Calculated properties

1. VW [Fd-3m], -0.75% biaxial strain in the (111) plane: r2SCAN meta-GGA wavenumber of the lowest-lying optical phonon at the Brillouin zone centre (negative if imaginary) 193.3 cm^-1
2. CGeSi2 [P3m1, trigonal], +2.4% biaxial strain in the (0001) plane, other dimensions held: DFT (PBEsol) ρλ figure of merit for basal-plane transport 19.41 10⁻¹⁶ Ω m², strain energy per atom 11.49 meV atom⁻¹, average of the two in-plane principal stresses (tension taken as positive) 5.038 GPa